Calculated properties

When Li2SrCa3 (P6/mmm, no. 191) is calculated with r2SCAN meta-GGA, the volume of the conventional unit cell is 247.0 Å³, the number of formula units Z is 1 and the volume per atom is 41.16 Å³.
When D019 MoIr3 is calculated with HISS, the volume of the conventional unit cell is 111.7 Å³ and the number of atoms in the cell is 8.
When YbHgSn (P63mc, no. 186) is calculated with DFT (PBEsol), the volume of the conventional unit cell (Z = 2) is 148.9 Å³.
When YCuTe2 (Pnma) is calculated with r2SCAN meta-GGA, the volume of the conventional unit cell (16 atoms) is 455.0 Å³.
We ran TPSS on gupeiite (Fe3Si) and found that its volume of the conventional unit cell (16 atoms) is 171.1 Å³.
When AlMo3 (Immm) is calculated with MACE-MPA-0 (machine-learned potential), the volume of the conventional unit cell (8 atoms) is 123.6 Å³.
We ran r2SCAN meta-GGA on ScMg2 (I4/mmm, no. 139) and found that its volume of the conventional unit cell (6 atoms) is 138.2 Å³.
When TiPt3Sb5 (P21, no. 4) is calculated with r2SCAN+rVV10, the volume of the conventional unit cell is 800.3 Å³ and the number of formula units Z is 4.
We ran TPSS on MgBePb2P2As2 (P1, no. 1) and found that its volume of the conventional unit cell (8 atoms) is 202.7 Å³.
When K2MgTiO4 (Pmm2, no. 25) is calculated with MACE-MPA-0 (machine-learned potential), the volume of the conventional unit cell is 106.3 Å³ and the number of atoms in the cell is 8.
When BaSr2Al4O9 (R-3m, no. 166) is calculated with MACE-MPA-0+D3(BJ) (machine-learned potential), the volume of the conventional unit cell (hexagonal axes, Z = 3) is 543.4 Å³ and the volume per atom is 11.32 Å³.
When HgCl2 (Cmc21) is calculated with rev-vdW-DF2, the volume of the conventional unit cell is 345.7 Å³, the number of atoms in the cell is 12 and the volume per atom is 28.80 Å³.
When TiWO5 (Pmn21, no. 31) is calculated with r2SCAN meta-GGA, the volume of the conventional unit cell (Z = 2) is 184.2 Å³.
When CdSnAs2 (P-4m2, no. 115) is calculated with LAK, the volume of the conventional unit cell is 119.8 Å³ and the number of formula units Z is 1.
When AuTeH (P-1, no. 2) is calculated with rVV10, the volume of the conventional unit cell is 150.3 Å³ and the number of atoms in the cell is 6.
When double perovskite Ba2CaMoO6 is calculated with r2SCAN meta-GGA, the volume of the conventional unit cell is 590.8 Å³ and the number of formula units Z is 4.
When BaSrCaTeO6 (Cm, no. 8) is calculated with r2SCAN meta-GGA, the volume of the conventional unit cell is 288.9 Å³ and the number of formula units Z is 2.
When Fr2GeCl4 (I4/mmm) is calculated with PET-MAD-S 1.6 (machine-learned potential), the volume of the conventional unit cell (Z = 2) is 482.8 Å³ and the volume per atom is 34.49 Å³.
When CoAgSn2 (P-3m1) is calculated with r2SCAN+rVV10, the volume of the conventional unit cell is 77.28 Å³ and the number of atoms in the cell is 4.
We ran rigid-ion Morse (force field) on SnSi2O6 (C2) and found that its volume of the conventional unit cell is 266.6 Å³, its number of formula units Z is 2 and its volume per atom is 14.81 Å³.
We ran HSE06 hybrid DFT on Ba2MgAl7 (P-4m2, no. 115) and found that its volume of the conventional unit cell is 242.0 Å³ and its number of atoms in the cell is 10.
We ran DFT (PBEsol) on AlW4 (I4/m, no. 87) and found that its volume of the conventional unit cell is 154.6 Å³ and its number of atoms in the cell is 10.
We ran DFT (PBEsol) on AlNO4 (P3221, no. 154) and found that its volume of the conventional unit cell is 176.8 Å³ and its number of formula units Z is 3.
We ran DFT (PBEsol) on SrPtGe3 (Fmm2, no. 42) and found that its volume of the conventional unit cell (Z = 4) is 404.9 Å³.
We ran DFT (PBE) on Zn2SeTe (R3m) and found that its volume of the conventional unit cell (hexagonal axes) is 318.5 Å³ and its number of formula units Z is 3.
When tetragonal RbCrF3 perovskite (I4/mcm) is calculated with r2SCAN+U, the volume of the conventional unit cell (20 atoms) is 306.8 Å³.
We ran r2SCAN meta-GGA on C15b HfNi5 and found that its volume of the conventional unit cell (Z = 4) is 289.9 Å³.
When Ruddlesden-Popper Sr2ZrO4 (I4/mmm, no. 139) is calculated with SevenNet-0 (machine-learned potential), the volume of the conventional unit cell is 223.6 Å³ and the number of formula units Z is 2.
When Au2Ni3Sb2 (Cm, no. 8) is calculated with DFT (PBE), the volume of the conventional unit cell (14 atoms) is 239.0 Å³ and the volume per atom is 17.07 Å³.
We ran r2SCAN+rVV10 on Ba2(OH)3I (P-62m, no. 189) and found that its volume of the conventional unit cell (Z = 1) is 154.5 Å³.
When CuAu5Se3 (P-1, no. 2) is calculated with r2SCAN+rVV10, the volume of the conventional unit cell is 1475 Å³ and the number of formula units Z is 8.
We ran r2SCANh on MgSc2HfTe6 (P-31m, no. 162) and found that its volume of the conventional unit cell is 607.4 Å³ and its number of formula units Z is 2.